First-principles data

formula & symmetry & method & D(E$_{F}$) [per eV per atom] \\
\hline
NiMn10N8 & C2/m & r2SCAN & 0.33 \\
tetragonal Ba$_{2}$Au$_{3}$Zn$_{4}$Sn & P-4m2, #115 & r2SCAN & 0.52 \\